DFT results

At the r2SCAN with HSE06 band edges level, a Cr atom occupying a Ge lattice site (Cr_Ge) in phenacite-type Ge3N4 (in equilibrium with the phases into which the crystal would decompose) shows an E_form (E_F at midgap) of 1.28 eV.
According to r2SCAN with HSE06 band edges, a Be atom occupying a B lattice site (Be_B) in CaSi(BO3)2 (space group R-3) (in the growth that favours it most) (remark: further charges may be stable) has an E_form (E_F at midgap) of 0.36 eV.
At the r2SCAN+rVV10 with HSE06 band edges level, a Zr atom occupying a La lattice site (Zr_La) in LaSb3Te6 (space group P21/m) (in the growth that favours it most) shows an E_form (E_F at midgap) of 0.68 eV.
At the r2SCAN+rVV10 with HSE06 band edges level, interstitial Cl (Cl_i) in zinc-blende InAs (in the growth that favours it most) shows an E_form (E_F at midgap) of 2.08 eV.
At the r2SCAN+rVV10 with HSE06 band edges level, a Li atom occupying a Pb lattice site (Li_Pb) in rock-salt PbSe (space group Fm-3m) (in the growth that favours it most) shows an E_form (E_F at midgap) of -0.09 eV.
According to r2SCAN with HSE06 band edges, a F atom occupying an O lattice site (F_O) in 2H delafossite AgCoO2 (in the growth that favours it most) (remark: further charges may be stable) has an E_form (E_F at midgap) of 1.02 eV.
According to r2SCAN+rVV10 with HSE06 band edges, a N atom occupying a Te lattice site (N_Te) in InSiTe3 (space group C2/m) (site 8j at 0.24 0.17 0.74, in the growth that favours it most) has an E_form (E_F at midgap) of 3.44 eV.
At the r2SCAN with HSE06 band edges level, a P atom occupying a C lattice site (P_C) in Al5C3N (space group P63mc) (site 2a at 0 0 0.35, in the growth that favours it most) shows an E_form (E_F at midgap) of 1.67 eV.
At the r2SCAN with HSE06 band edges level, interstitial H (H_i) in Ca3N2 (space group R-3c) (in the growth that favours it most) shows an E_form (E_F at midgap) of 0.02 eV.
At the r2SCAN with HSE06 band edges level, a Cl atom occupying a S lattice site (Cl_S) in orthorhombic perovskite CaZrS3 (site 4c at 0.46 0.25 0.63, in the growth that favours it most) shows an E_form (E_F at midgap) of -0.29 eV.
At the r2SCAN with HSE06 band edges level, a Cl atom occupying an O lattice site (Cl_O) in topaz-type Al2GeO4F2 (site 4c at 0.03 0.25 0.28, in the growth that favours it most) shows an E_form (E_F at midgap) of 2.33 eV.
At the r2SCAN+rVV10 with HSE06 band edges level, a missing W atom (v_W) in 3R-WSe2 (in the growth that favours it most) (remark: further charges may be stable) shows an E_form (E_F at midgap) of 3.21 eV.
According to r2SCAN+rVV10 with HSE06 band edges, a F atom occupying a Se lattice site (F_Se) in HgCd2Te2Se (space group Cmc21) (in the growth that favours it most) has an E_form (E_F at midgap) of 0.89 eV.
At the r2SCAN+rVV10 with HSE06 band edges level, a Pr atom occupying a Cd lattice site (Pr_Cd) in Cu2CdSnTeSe3 (space group Cm) (in the growth that favours it most) shows an E_form (E_F at midgap) of 1.36 eV.
According to r2SCAN with HSE06 band edges, a C atom occupying a N lattice site (C_N) in Sr5Ti2N6 (space group C2/c) (site 8f at 0.21 0.1 0.43, in the growth that favours it most) has an E_form (E_F at midgap) of 2.51 eV.
At the r2SCAN with HSE06 band edges level, a Ge self-interstitial (Ge_i) in Ge(TeO3)2 (space group P21/c) (in the growth that favours it most) (remark: further charges may be stable) shows an E_form (E_F at midgap) of 4.10 eV.
At the r2SCAN+rVV10 with HSE06 band edges level, a missing S atom (v_S) in Ac3Si2S8I (space group C2/c) (site 8f at 0.22 0.43 0.41, in the growth that favours it most) (remark: further charges may be stable) shows an E_form (E_F at midgap) of 1.56 eV.
At the r2SCAN with HSE06 band edges level, an O atom occupying a P lattice site (O_P) in cubic BP (in the growth that favours it most) shows an E_form (E_F at midgap) of 4.38 eV.
At the r2SCAN with HSE06 band edges level, a Sn self-interstitial (Sn_i) in Ga4SnO7 (space group Pmn21) (in the growth that favours it most) (remark: further charges may be stable) shows an E_form (E_F at midgap) of 1.45 eV.
According to r2SCAN+rVV10 with HSE06 band edges, a Cd antisite on the Te site (Cd_Te) in Cd3BeTe4 (space group I-42m) (in the growth that favours it most) has an E_form (E_F at midgap) of 2.34 eV.
At the r2SCAN with HSE06 band edges level, P on Si's site in Na5Nd4Si4O16F (space group I-4) (in the growth that favours it most) shows an E_form (E_F at midgap) of -0.58 eV.
At the r2SCAN with HSE06 band edges level, interstitial Mo (Mo_i) in cubic GaAs (in the growth that favours it most) shows an E_form (E_F at midgap) of 3.80 eV.
According to r2SCAN with HSE06 band edges, a Sc self-interstitial (Sc_i) in Bi3ScO6 (space group R-3) (in the growth that favours it most) (remark: further charges may be stable) has an E_form (E_F at midgap) of 2.49 eV.
At the r2SCAN with HSE06 band edges level, Sc on Ni's site in Ni2Sc2O7 (space group Fd-3m) (in equilibrium with the phases into which the crystal would decompose) (remark: further charges may be stable) shows an E_form (E_F at midgap) of 2.54 eV.